First-principles data

AgMg2GaTe4 (I-42m), Mg 2p core level, reference: magnesium, in space group 194; DFT (r2SCAN); binding energy relative to the valence band maximum: 49.88 eV; binding energy shift ΔE_B: 0.38 eV; core-level shift excluding final-state screening: -0.53 eV; final-state part of the XPS binding energy shift: 0.91 eV
orthorhombic magnesium germanium nitride (Pna2_1), Mg 2p3/2 core electrons; hybrid DFT (HSE06); binding energy relative to the valence band maximum: 47.33 eV
BaCuScSe3 (Cmcm), Ba 3d5/2 core level; hybrid DFT (HSE06); binding energy relative to the valence band maximum: 775.78 eV
alpha-magnesium sesquicarbide, C 1s core electrons, reference: graphite, in space group 194; DFT (r2SCAN); binding energy relative to the valence band maximum: 283.04 eV; binding energy shift ΔE_B: -1.36 eV; core-level shift excluding final-state screening: -1.40 eV; final-state part of the XPS binding energy shift: 0.04 eV
hexagonal antiperovskite Ba3BiN, Ba 3d5/2 core electrons; hybrid DFT (HSE06); binding energy relative to the valence band maximum: 775.37 eV
hexagonal Cu3Ta7O19 (P6_3/m), O 1s core electrons, reference: IrO2, in space group 136; DFT (r2SCAN); binding energy relative to the valence band maximum: 529.86 eV; binding energy shift ΔE_B: -0.14 eV; core-level shift excluding final-state screening: -1.42 eV; final-state part of the XPS binding energy shift: 1.28 eV
CaMoO4 (C2/m), Mo 3d core level, reference: molybdenum, in space group 229; DFT (r2SCAN); binding energy relative to the valence band maximum: 229.68 eV; binding energy shift ΔE_B: 1.78 eV; core-level shift excluding final-state screening: -0.64 eV; final-state part of the XPS binding energy shift: 2.42 eV
pyroxene-type BiGaO3, Ga 2p3/2 core electrons; hybrid DFT (HSE06); binding energy relative to the valence band maximum: 1112.54 eV
triclinic barium pyrovanadate (P-1), V 2p core electrons, reference: vanadium, in space group 229; DFT (r2SCAN); binding energy relative to the valence band maximum: 514.18 eV; binding energy shift ΔE_B: 2.08 eV; core-level shift excluding final-state screening: -0.23 eV; final-state part of the XPS binding energy shift: 2.31 eV
Sr2TmNbO6 (Imm2), O 1s core level, reference: IrO2, in space group 136; DFT (r2SCAN); binding energy relative to the valence band maximum: 527.77 eV; binding energy shift ΔE_B: -2.23 eV; core-level shift excluding final-state screening: -3.68 eV; final-state part of the XPS binding energy shift: 1.44 eV
Bi2CuO4 (P4/ncc), Bi 4f core level, reference: bismuth, in space group 166; DFT (r2SCAN); binding energy relative to the valence band maximum: 157.76 eV; binding energy shift ΔE_B: 0.76 eV; core-level shift excluding final-state screening: -0.32 eV; final-state part of the XPS binding energy shift: 1.08 eV
tetragonal Hf2Pd2AlSb (I-42d), Pd 3d5/2 core electrons; hybrid DFT (HSE06); binding energy relative to the valence band maximum: 335.25 eV
MgB2C2 (Cmce), Mg 2p core level, reference: magnesium, in space group 194; DFT (r2SCAN); binding energy relative to the valence band maximum: 50.15 eV; binding energy shift ΔE_B: 0.65 eV; core-level shift excluding final-state screening: -0.54 eV; final-state part of the XPS binding energy shift: 1.19 eV
orthorhombic CaTi2O4 (Cmcm), Ti 2p3/2 core electrons; r2SCAN+U; binding energy relative to the valence band maximum: 457.15 eV
monoclinic MgSiAsP (Cc), Mg 2p3/2 core electrons; hybrid DFT (HSE06); binding energy relative to the valence band maximum: 49.12 eV
3R β-copper(I) thiocyanate, C 1s core electrons; hybrid DFT (HSE06); binding energy relative to the valence band maximum: 285.13 eV